Calculated properties

HSE06 with spin–orbit coupling predicts that electrons in sodium octafluoroprotactinate(V) (Na3PaF8) [I4/mmm] (remark: The electrons are so heavy that they may hop rather than move in bands, which the calculation assumes) has a maximum power factor per unit relaxation time (PF/τ) at 300 K of 1.1 ×10¹⁰ W/(m K² s), a maximum power factor per unit relaxation time (PF/τ) at 600 K of 0.58 ×10¹⁰ W/(m K² s) and a maximum power factor per unit relaxation time (PF/τ) at 900 K of 0.39 ×10¹⁰ W/(m K² s). r2SCAN with spin–orbit coupling gives electrons in AgIn5Te8 [P-42m] (remark: The undoped crystal's own electrons and holes change the coefficient by 10 μV/K or more up to 10¹⁸ per cm³ at 900 K, and the second set's often at heavier doping and lower temperature too. Those values hang on the gap, and on giving electrons and holes the same relaxation time. r2SCAN usually makes a gap too narrow. HSE06 gives these bands a gap of 0.90 eV) a maximum power factor per unit relaxation time (PF/τ) at 300 K of 7.8 ×10¹⁰ W/(m K² s), a maximum power factor per unit relaxation time (PF/τ) at 600 K of 26 ×10¹⁰ W/(m K² s) and a maximum power factor per unit relaxation time (PF/τ) at 900 K of 45 ×10¹⁰ W/(m K² s). r2SCAN with spin–orbit coupling gives electrons in ordered MgSn0.5Si0.5P2 [I-4] a maximum S²σ/τ at 300 K for abs(S) ≥ 100 μV/K of 7.7 ×10¹⁰ W/(m K² s) and a maximum S²σ/τ at 600 K for abs(S) ≥ 100 μV/K of 28 ×10¹⁰ W/(m K² s). HSE06 with spin–orbit coupling gives electrons in calcium amide (Ca(NH2)2) [P21/c] a maximum power factor per unit relaxation time (PF/τ) at 300 K of 2.8 ×10¹⁰ W/(m K² s), a maximum power factor per unit relaxation time (PF/τ) at 600 K of 7.9 ×10¹⁰ W/(m K² s) and a maximum power factor per unit relaxation time (PF/τ) at 900 K of 14 ×10¹⁰ W/(m K² s). r2SCAN with spin–orbit coupling predicts that electrons in gamma-SnF2 [P41212] has a maximum S²σ/τ at 300 K for abs(S) ≥ 100 μV/K of 11 ×10¹⁰ W/(m K² s). r2SCAN with spin–orbit coupling predicts that electrons in Ag2GeSe2S [Cmc21] (remark: The undoped crystal's own electrons and holes change the coefficient by 10 μV/K or more up to 10¹⁸ per cm³ at 900 K, and the second set's often at heavier doping and lower temperature too. Those values hang on the gap, and on giving electrons and holes the same relaxation time. r2SCAN usually makes a gap too narrow. HSE06 gives these bands a gap of 1.05 eV) has a maximum power factor per unit relaxation time (PF/τ) at 300 K of 1.4 ×10¹⁰ W/(m K² s), a maximum power factor per unit relaxation time (PF/τ) at 600 K of 3.7 ×10¹⁰ W/(m K² s) and a maximum power factor per unit relaxation time (PF/τ) at 900 K of 6.5 ×10¹⁰ W/(m K² s). HSE06 with spin–orbit coupling predicts that electrons in cobalt sulfarsenide (CoAsS) [P213] has a maximum power factor per unit relaxation time (PF/τ) at 300 K of 16 ×10¹⁰ W/(m K² s), a maximum power factor per unit relaxation time (PF/τ) at 600 K of 47 ×10¹⁰ W/(m K² s) and a maximum power factor per unit relaxation time (PF/τ) at 900 K of 75 ×10¹⁰ W/(m K² s). HSE06 with spin–orbit coupling gives holes in Ag2In2SiS6 [Cc] a maximum S²σ/τ at 300 K for abs(S) ≥ 100 μV/K of 6.1 ×10¹⁰ W/(m K² s). HSE06 with spin–orbit coupling gives holes in CaLaGaO4 [Pnma] (remark: The holes are so heavy that they may hop rather than move in bands, which the calculation assumes) a maximum power factor per unit relaxation time (PF/τ) at 300 K of 9.6 ×10¹⁰ W/(m K² s), a maximum power factor per unit relaxation time (PF/τ) at 600 K of 12 ×10¹⁰ W/(m K² s) and a maximum power factor per unit relaxation time (PF/τ) at 900 K of 12 ×10¹⁰ W/(m K² s). r2SCAN with spin–orbit coupling gives electrons in PbTi3O7 [P21/m] a maximum power factor per unit relaxation time (PF/τ) at 300 K of 12 ×10¹⁰ W/(m K² s), a maximum power factor per unit relaxation time (PF/τ) at 600 K of 18 ×10¹⁰ W/(m K² s) and a maximum power factor per unit relaxation time (PF/τ) at 900 K of 21 ×10¹⁰ W/(m K² s). r2SCAN with spin–orbit coupling predicts that electrons in ordered Mg0.5Zn0.5O [I-42d] has a maximum power factor per unit relaxation time (PF/τ) at 300 K of 2.3 ×10¹⁰ W/(m K² s), a maximum power factor per unit relaxation time (PF/τ) at 600 K of 6.3 ×10¹⁰ W/(m K² s) and a maximum power factor per unit relaxation time (PF/τ) at 900 K of 11 ×10¹⁰ W/(m K² s). r2SCAN with spin–orbit coupling predicts that electrons in Ag2HgSnSeS3 [Cm] (remark: The undoped crystal's own electrons and holes change the coefficient by 10 μV/K or more up to 10¹⁸ per cm³ at 600 K and up to 10¹⁹ at 900 K, and the second set's often at heavier doping and lower temperature too. Those values hang on the gap, and on giving electrons and holes the same relaxation time. r2SCAN usually makes a gap too narrow. HSE06 gives these bands a gap of 0.83 eV) has a maximum S²σ/τ at 900 K for abs(S) ≥ 100 μV/K of 5.4 ×10¹⁰ W/(m K² s). r2SCAN with spin–orbit coupling gives holes in sodium sulfate-V (remark: The holes are so heavy that they may hop rather than move in bands, which the calculation assumes) a maximum power factor per unit relaxation time (PF/τ) at 300 K of 14 ×10¹⁰ W/(m K² s), a maximum power factor per unit relaxation time (PF/τ) at 600 K of 15 ×10¹⁰ W/(m K² s) and a maximum power factor per unit relaxation time (PF/τ) at 900 K of 15 ×10¹⁰ W/(m K² s). r2SCAN with spin–orbit coupling gives holes in ZnInGaSe4 [I-4] a maximum power factor per unit relaxation time (PF/τ) at 300 K of 8.8 ×10¹⁰ W/(m K² s), a maximum power factor per unit relaxation time (PF/τ) at 600 K of 31 ×10¹⁰ W/(m K² s) and a maximum power factor per unit relaxation time (PF/τ) at 900 K of 58 ×10¹⁰ W/(m K² s). r2SCAN with spin–orbit coupling gives electrons in KTl [P63/mmc] (remark: The undoped crystal's own electrons and holes change the coefficient by 10 μV/K or more up to 10¹⁹ per cm³ at 300 K, up to 10²⁰ at 600 K and up to 10²⁰ at 900 K, and the second set's often at heavier doping and lower temperature too. Those values, of which some even have their sign reversed, hang on the overlap, and on giving electrons and holes the same relaxation time. r2SCAN can close a real gap) a maximum power factor per unit relaxation time (PF/τ) at 300 K of 18 ×10¹⁰ W/(m K² s), a maximum power factor per unit relaxation time (PF/τ) at 600 K of 45 ×10¹⁰ W/(m K² s) and a maximum power factor per unit relaxation time (PF/τ) at 900 K of 71 ×10¹⁰ W/(m K² s). HSE06 with spin–orbit coupling gives electrons in antimony trisulfide (Sb2S3) [R-3m] a maximum power factor per unit relaxation time (PF/τ) at 300 K of 3.7 ×10¹⁰ W/(m K² s), a maximum power factor per unit relaxation time (PF/τ) at 600 K of 9.3 ×10¹⁰ W/(m K² s) and a maximum power factor per unit relaxation time (PF/τ) at 900 K of 19 ×10¹⁰ W/(m K² s). r2SCAN with spin–orbit coupling predicts that electrons in NdCdGa [P-62m] (remark: The undoped crystal's own electrons and holes change the coefficient by 10 μV/K or more up to 10²¹ per cm³ at 300 K, up to 10²¹ at 600 K and up to 10²¹ at 900 K, and the second set's often at heavier doping and lower temperature too. Those values hang on the overlap, and on giving electrons and holes the same relaxation time. r2SCAN can close a real gap. In the DFT code and without spin-orbit coupling, HSE06 gives these bands no gap) has a maximum power factor per unit relaxation time (PF/τ) at 300 K of 1.9 ×10¹⁰ W/(m K² s), a maximum power factor per unit relaxation time (PF/τ) at 600 K of 8.5 ×10¹⁰ W/(m K² s) and a maximum power factor per unit relaxation time (PF/τ) at 900 K of 14 ×10¹⁰ W/(m K² s). HSE06 with spin–orbit coupling gives electrons in Sr4BiNTe [I4mm] a maximum S²σ/τ at 600 K for abs(S) ≥ 100 μV/K of 7.5 ×10¹⁰ W/(m K² s) and a maximum S²σ/τ at 900 K for abs(S) ≥ 100 μV/K of 16 ×10¹⁰ W/(m K² s). HSE06 with spin–orbit coupling gives holes in indium fluoride (InF3) [R-3c] a maximum power factor per unit relaxation time (PF/τ) at 300 K of 33 ×10¹⁰ W/(m K² s). HSE06 with spin–orbit coupling predicts that electrons in lithium orthothioborate (Li3BS3) [Pnma] has a maximum power factor per unit relaxation time (PF/τ) at 300 K of 10 ×10¹⁰ W/(m K² s), a maximum power factor per unit relaxation time (PF/τ) at 600 K of 21 ×10¹⁰ W/(m K² s) and a maximum power factor per unit relaxation time (PF/τ) at 900 K of 24 ×10¹⁰ W/(m K² s).